DFT (r2SCAN) predicts that InSmO3 in P6_3cm has a unit cell volume of 439.8 Å³ and a number of formula units Z of 6.